First-principles data

SnAg3Cl2F6 in C2/m was studied in r2SCAN, where its mean phonon frequency equals 200 cm-1, its Debye temperature of the mean phonon frequency equals 384 K, its widest phonon gap equals 129 cm-1, its zero point energy equals 37.3 meV/atom and its isochoric specific heat at 298 K equals 0.429 J/(g K).
Within r2SCAN, KLi3B4O8 in R-3 is found to have a mean phonon frequency (K) of 139 cm-1, a mean phonon frequency (Li) of 393 cm-1, a mean phonon frequency (B) of 889 cm-1 and a mean phonon frequency (O) of 553 cm-1.
C49 TiSi2 in Cmcm was studied in r2SCAN, where its mean phonon frequency (Ti) equals 271 cm-1 and its mean phonon frequency (Si) equals 306 cm-1.
GaCoLa3S7 in P63 was studied in r2SCAN, where its mean phonon frequency (La) equals 105 cm-1, its mean phonon frequency (Co) equals 133 cm-1, its mean phonon frequency (Ga) equals 187 cm-1 and its mean phonon frequency (S) equals 227 cm-1.
Within r2SCAN, Ba2InTaO6 in Fm-3m is found to have a mean phonon frequency (Ba) of 102 cm-1, a mean phonon frequency (In) of 188 cm-1, a mean phonon frequency (Ta) of 184 cm-1 and a mean phonon frequency (O) of 386 cm-1.
Within r2SCAN, Zr4Ni2N in Fd-3m is found to have a mean phonon frequency (Zr) of 171 cm-1, a mean phonon frequency (Ni) of 137 cm-1 and a mean phonon frequency (N) of 483 cm-1.
Within r2SCAN+U, VNbO4 in P21/c is found to have a mean phonon frequency (Nb) of 227 cm-1, a mean phonon frequency (V) of 289 cm-1 and a mean phonon frequency (O) of 433 cm-1.
In2ScBiO6 in R3 was studied in r2SCAN, where its mean phonon frequency (Bi) equals 105 cm-1, its mean phonon frequency (Sc) equals 267 cm-1, its mean phonon frequency (In) equals 169 cm-1 and its mean phonon frequency (O) equals 384 cm-1.
Ba3IrC3N3 in P63/m was studied in r2SCAN, where its mean phonon frequency (Ba) equals 87 cm-1, its mean phonon frequency (Ir) equals 131 cm-1, its mean phonon frequency (C) equals 716 cm-1 and its mean phonon frequency (N) equals 490 cm-1.
Within r2SCAN+rVV10, Sb4Se3S3 in P21/m is found to have a mean phonon frequency (Sb) of 102 cm-1, a mean phonon frequency (Se) of 133 cm-1 and a mean phonon frequency (S) of 206 cm-1.
Within r2SCAN, AgMn2InS4 in I-42m is found to have a mean phonon frequency (Ag) of 69 cm-1, a mean phonon frequency (Mn) of 160 cm-1, a mean phonon frequency (In) of 123 cm-1 and a mean phonon frequency (S) of 248 cm-1.
Within r2SCAN+rVV10, barium aluminum sulfide in Cccm is found to have a mean phonon frequency (Ba) of 83 cm-1, a mean phonon frequency (Al) of 335 cm-1 and a mean phonon frequency (S) of 246 cm-1.